compound, symmetry, theory, "volume of the unit cell (hexagonal axes, Z = 6) [Å³]"
Ca3MoO6, R-3c, r²SCAN+U, 808.8